Simulation summary

1. antimony arsenide (C2/m): r²SCAN+D4 net magnetic moment 0.00 μB/formula unit